Computed values

| crystal | space group | system | functional | remark | result |
|---|---|---|---|---|---|
| ScInSe2 | R3m | Sc vacancy | r²SCAN+rVV10 with HSE06 band edges | - | (0/-) charge transition level above the VBM 0.00 eV; (0/-) charge transition level below the CBM 0.39 eV; (-/2-) charge transition level above the VBM 0.01 eV; (-/2-) charge transition level below the CBM 0.39 eV; (2-/3-) charge transition level above the VBM 0.02 eV; (2-/3-) charge transition level below the CBM 0.38 eV |
| Ta2NbAu2 | I4/mmm, no. 139 | - | r2SCAN | - | shear modulus of elasticity 71 GPa; Young modulus 190 GPa |
| CaTe (100) [Fm-3m]/Te (10-10) [P3121] heterostructure | - | - | r²SCAN+rVV10 with HSE06 band edges | - | valence band step from Te to CaTe -0.152 eV; conduction band step from Te to CaTe 1.46 eV |
| beta-YF3 | - | gap: HSE06, wavelength: 589, thickness: 500 | r²SCAN with independent particles and HSE06's gap, at 589 nm | - | refractive index at 589 nm (for photon energies below the direct gap) 1.57; Δn at 589 nm (for hν < direct E_g) 0.036 |
| Li2VO2Cl | C2/m | temperature: 300 | r²SCAN+U | - | relative weight of four-phonon processes in the scattering of heat-conducting phonons at 300 K (r2SCAN+U Boltzmann transport) 12.6 %; phonon mean free path at 50% cumulative lattice thermal conductivity at 300 K (BTE, r2SCAN+U) 5.8 nm |
| Na5SnP3 | P21/c | - | HSE06 | - | computed smallest direct gap 1.74 eV; computed band gap with SOC 1.74 eV; computed direct band gap with SOC 1.74 eV |
| UB12(001) surface | Fm-3m, no. 225 | 3.7 Å slab | r2SCAN | - | surface formation energy 3.9 J/m^2 |
| K2Co2Cl7 | P21 | - | r²SCAN+U+rVV10 | - | formation energy -1.3 eV atom⁻¹ |
| RbAcAu2Sb2 | P-3m1, no. 164 | - | r²SCAN+rVV10 | - | imaginary part of the interband dielectric function at 3 eV 14; imaginary part of the interband dielectric function at 5 eV 6.1 |
| ZrNbGe2 | P-6m2, no. 187 | pressure: 5 GPa | LDA | - | average volume per atom 18 Å^3/atom |
| Sr2PdO3 | Immm, no. 71 | - | r2SCAN | - | formation energy -2.3 eV atom⁻¹ |
| YBiO4 | P2/c, no. 13 | - | PBEsol | - | minimum optical phonon frequency ω_min at the Γ point (imaginary modes negative) 75.76 1/cm |
| FeRuAl2 | P4/mmm, no. 123 | - | r2SCAN | - | imaginary part of the interband dielectric function at 3 eV 9.8; imaginary part of the interband dielectric function at 5 eV 6.0 |
| C12H4Br4O2 | P21/c, no. 14 | pressure: 2 GPa | rVV10 | without LO-TO splitting | highest optical phonon frequency at Γ 3146 1/cm |
| Rh2ZnGe(110) surface | Fm-3m, no. 225 | 8.4 Å slab | PBEsol | - | computed bandgap energy 0.0 eV |
| Li2Nb4O11 | C2/c, no. 15 | free holes | r²SCAN+SOC | - | 300 K Seebeck coefficient when doped to 1e+18 carriers per cubic centimeter 637 μV K⁻¹; 300 K Seebeck coefficient when doped to 1e+19 carriers per cubic centimeter 441 μV K⁻¹; 300 K Seebeck coefficient when doped to 1e+20 carriers per cubic centimeter 256 μV K⁻¹; 300 K Seebeck coefficient when doped to 1e+21 carriers per cubic centimeter 122 μV K⁻¹ |
| ScHf2Ga9 | P4/mmm, no. 123 | Sc_i (q = 0), supercell size: 48 atoms, reference: pure elements | PBEsol | - | formation enthalpy 1.3 eV |
| SrAuIn | P-62m, no. 189 | - | r2SCAN | - | average QTAIM charge of Sr 1.37 e; average QTAIM charge of Au -1.33 e; average QTAIM charge of In -0.05 e |
| MgVF6 | P-1, no. 2 | - | r²SCAN+U shifted to the HSE06 gap | - | n(0) 1.54; high-frequency dielectric constant 2.37; refractive index at a wavelength of 589 nm 1.56; zero-frequency electronic birefringence Δn(0) 0.023; Δn(589 nm) 0.024; constringence 35 |
| wolframite-type NiWO4(110) surface | - | 7.1 Å slab | r2SCAN | not the ground state | surface formation energy 1.0 J/m^2 |
| Ba2Hf7O16 | R-3 | - | r2SCAN | - | highest polar LO phonon frequency 709 1/cm |
| Mg3ZnTe4 | P-43m, no. 215 | V_Te, growth conditions giving the lowest defect formation energy | r²SCAN+rVV10 with HSE06 band edges | - | defect formation energy at mid-gap 2.74 eV |
| AlTaS4 | P2/m | electrons | HSE06+SOC | - | 900 K Seebeck coefficient when doped to 1e+18 carriers per cubic centimeter -210 μV K⁻¹; 900 K Seebeck coefficient when doped to 1e+19 carriers per cubic centimeter -359 μV K⁻¹; 900 K Seebeck coefficient when doped to 1e+20 carriers per cubic centimeter -230 μV K⁻¹; 900 K Seebeck coefficient when doped to 1e+21 carriers per cubic centimeter -73 μV K⁻¹ |
| Ti2NiRh | P4/mmm, no. 123 | - | r2SCAN | - | bulk modulus 183 GPa |